DFT results

rhombohedral La8SiAs3Te4 [R-3m, rhombohedral] by r2SCAN+rVV10 → Te 5p PDOS at E_F (states/eV/Te atom) 0.071
monoclinic In2SnBi2 [C2/m, monoclinic] by r2SCAN+rVV10 → In 5s PDOS at E_F (states/eV/In atom) 0.087, In 5p PDOS at E_F (states/eV/In atom) 0.26, Sn 5s PDOS at E_F (states/eV/Sn atom) 0.073, Sn 5p PDOS at E_F (states/eV/Sn atom) 0.37, Bi 6s PDOS at E_F (states/eV/Bi atom) 0.031, Bi 6p PDOS at E_F (states/eV/Bi atom) 0.41
monoclinic Ni3PdGe4 [Pm, monoclinic] by r²SCAN → Ni 3d PDOS at E_F (states/eV/Ni atom) 0.34, Pd 4d PDOS at E_F (states/eV/Pd atom) 0.15, Ge 4s PDOS at E_F (states/eV/Ge atom) 0.061, Ge 4p PDOS at E_F (states/eV/Ge atom) 0.21
orthorhombic Y4PdSe3 [Cmmm, orthorhombic] by r²SCAN → Y 4d PDOS at E_F (states/eV/Y atom) 0.74, Pd 4d PDOS at E_F (states/eV/Pd atom) 0.085, Se 4p PDOS at E_F (states/eV/Se atom) 0.075
tetragonal Rb4NpSe5 [I4, tetragonal] by r2SCAN+rVV10 → Np 6d PDOS at E_F (states/eV/Np atom) 0.063, Np 5f PDOS at E_F (states/eV/Np atom) 0.50, Se 4p PDOS at E_F (states/eV/Se atom) 0.98
rhombohedral BaPd2PtIn4 [R-3m, rhombohedral] by r²SCAN → Ba 5d PDOS at E_F (states/eV/Ba atom) 0.41, Pd 4d PDOS at E_F (states/eV/Pd atom) 0.21, Pt 5d PDOS at E_F (states/eV/Pt atom) 0.23, In 5s PDOS at E_F (states/eV/In atom) 0.061, In 5p PDOS at E_F (states/eV/In atom) 0.32
monoclinic Ta3WB4 [Pm, monoclinic] by r²SCAN → Ta 5d PDOS at E_F (states/eV/Ta atom) 0.39, W 5d PDOS at E_F (states/eV/W atom) 0.47, B 2p PDOS at E_F (states/eV/B atom) 0.074
cubic MnRuRhSn [F-43m, cubic] by r²SCAN → Mn 3d PDOS at E_F (states/eV/Mn atom) 0.31, Ru 4d PDOS at E_F (states/eV/Ru atom) 0.96, Rh 4d PDOS at E_F (states/eV/Rh atom) 0.55, Sn 5s PDOS at E_F (states/eV/Sn atom) 0.020, Sn 5p PDOS at E_F (states/eV/Sn atom) 0.12